DFT results

Task: estimate the r2SCAN result for KNb3O8 in Cmcm (300 K).
Answer: median free path (heat carriers) 10 nm, median speed (heat carriers) 2.5 km/s and median lifetime (heat carriers) 3.6 ps

Task: estimate the r²SCAN+rVV10 result for Ba3NbAs3O in Pnma (at 600 K).
Answer: median free path (heat carriers) 11 nm, median speed (heat carriers) 1.7 km/s and median lifetime (heat carriers) 5.5 ps

Task: estimate the r2SCAN result for L10 MnPd in P4/mmm (at 600 K).
Answer: median free path (heat carriers) 6.5 nm, median speed (heat carriers) 2.3 km/s and median lifetime (heat carriers) 3.0 ps

Task: estimate the r²SCAN+U result for Co2(TeO3)F2 in Pnma (300 K).
Answer: median free path (heat carriers) 27 nm, median speed (heat carriers) 2.5 km/s and median lifetime (heat carriers) 9.9 ps

Q: What does r2SCAN give for NbO2 in C2 (300 K)?
A: The median free path (heat carriers) is 28 nm, the median speed (heat carriers) is 3.0 km/s and the median lifetime (heat carriers) is 8.3 ps.